cubic Laves phase LaRu$_{2}$
functional: SCAN
volume of the conventional unit cell (24 atoms): 447.6 Å³

Nb2S5 [I4/mmm]
functional: AM05
volume of the conventional unit cell: 470.4 Å³
number of atoms in the cell: 14
volume per atom: 33.60 Å³

Hf$_{3}$Si$_{3}$N$_{8}$ [R$\bar{3}$m]
functional: vdW-DF3-opt2
volume of the conventional unit cell (hexagonal axes, 42 atoms): 454.1 Å³
volume per atom: 10.81 Å³

CsCaHF2 [P4/mmm]
functional: PET-MAD-S 1.6 (machine-learned potential)
volume of the conventional unit cell: 93.69 Å³
number of formula units Z: 1

silicon dioxide (SiO$_{2}$) [Cc]
functional: r²SCAN+D4
volume of the conventional unit cell (Z = 8): 349.9 Å³
volume per atom: 14.58 Å³

indium gallium aluminum antimonide (InGa$_{2}$Al$_{2}$Sb$_{5}$) [Cm]
functional: PET-MAD-S 1.6+D3(BJ) (machine-learned potential)
volume of the conventional unit cell: 595.6 Å³
number of formula units Z: 2

Ti$_{4}$CN$_{3}$ [R$\bar{3}$m]
functional: DFT-r2SCAN
volume of the conventional unit cell (hexagonal axes): 231.1 Å³
number of atoms in the cell: 24

MgAl$_{2}$SiAs$_{4}$ [I$\bar{4}$]
functional: DFT-HSE06
volume of the conventional unit cell: 370.6 Å³
number of atoms in the cell: 16

Co$_{2}$SbAsS$_{2}$ [P2$_{1}$]
functional: PET-MAD-S 1.6 (machine-learned potential)
volume of the conventional unit cell: 186.2 Å³
number of atoms in the cell: 12

ordered MgSe$_{0.6}$S$_{0.4}$ [P$\bar{1}$]
functional: r²SCAN+rVV10
volume of the conventional unit cell: 765.6 Å³
number of atoms in the cell: 40
volume per atom: 19.14 Å³

HgAs2O6 [P-31m]
functional: HSE06+D3
volume of the conventional unit cell: 100.6 Å³
number of atoms in the cell: 9

W$_{2}$V$_{2}$SSe$_{7}$ [P3m1]
functional: r²SCAN+D3(BJ)
volume of the conventional unit cell: 240.7 Å³
number of formula units Z: 1

SrHe2TiF6 [Fm-3m]
functional: SevenNet-l3i5 (machine-learned potential)
volume of the conventional unit cell: 651.8 Å³
number of formula units Z: 4
volume per atom: 16.29 Å³

Nb2TiWC4 [P3m1]
functional: DFT-r2SCAN
volume of the conventional unit cell: 101.8 Å³
number of formula units Z: 1

Mn-Co-Ni-Au compound MnCoNiAu$_{6}$ [Cm]
functional: SevenNet-0 (machine-learned potential)
volume of the conventional unit cell (Z = 2): 294.7 Å³
volume per atom: 16.37 Å³

Ca$_{5}$As$_{2}$OS [Cmc2$_{1}$]
functional: DFT-r2SCAN
volume of the conventional unit cell: 834.8 Å³
number of formula units Z: 4

BaSiP$_{2}$O$_{8}$ [C2/m]
functional: DFT-HSE06
volume of the conventional unit cell (24 atoms): 301.7 Å³
volume per atom: 12.57 Å³

Pd$_{6}$InPo$_{2}$ [I4mm]
functional: DFT-r2SCAN
volume of the conventional unit cell (Z = 2): 353.9 Å³

BeCdSi$_{2}$P$_{4}$ [I$\bar{4}$]
functional: r²SCAN+rVV10
volume of the conventional unit cell (Z = 2): 300.2 Å³

CdV2O5 [Cmcm]
functional: DFT-r2SCAN
volume of the conventional unit cell (Z = 4): 450.9 Å³

ScAl3Ge3 [R-3]
functional: DFT-r2SCAN
volume of the conventional unit cell (hexagonal axes, 42 atoms): 858.5 Å³

Cs4Cu3Ag [Pmm2]
functional: PET-OMAD-S (machine-learned potential)
remark: doubtful: it relaxed to a cell whose proportions differ from the given one's by over 8%
volume of the conventional unit cell: 296.8 Å³
number of atoms in the cell: 8
volume per atom: 37.10 Å³

niobium tungsten chromium nitride (Nb$_{2}$WCrN$_{2}$) [P4mm]
functional: DFT-PBE
volume of the conventional unit cell: 71.44 Å³
number of atoms in the cell: 6

cristobalite-type BPO4 [I-4]
functional: DFT-HSE06
volume of the conventional unit cell (12 atoms): 128.0 Å³